Li₆PBi (P-6m2) by PET-OMAD-S (machine-learned potential) → unit-cell volume 139.3 Å³, number of formula units Z 1
Al₄ZrC₄ (aluminum zirconium carbide) (P-3m1) by r2SCAN meta-GGA → unit-cell volume (18 atoms) 212.5 Å³
Fe-Rh-Ga compound Fe₃Rh₂Ga (P4/mmm) by r2SCAN meta-GGA → unit-cell volume (6 atoms) 77.10 Å³
KScP2O7 (P21/c) by r2SCAN meta-GGA → unit-cell volume (Z = 4) 625.7 Å³
Pt-Zr-Sn compound Pt₂ZrSn (Fm-3m) by r2SCAN meta-GGA → unit-cell volume 292.3 Å³, number of atoms in the cell 16
B2 IrAl (Pm-3m) by SCAN → unit-cell volume (Z = 1) 26.16 Å³
Sr-Hg-Al compound Sr₅Hg₄Al (P4/mmm) by PBE+rVV10L → unit-cell volume (10 atoms) 312.2 Å³, volume per atom 31.22 Å³
LuAgS₂ (lutetium silver sulfide) (I4₁md) by r2SCAN meta-GGA → unit-cell volume 336.6 Å³, number of atoms in the cell 16, volume per atom 21.04 Å³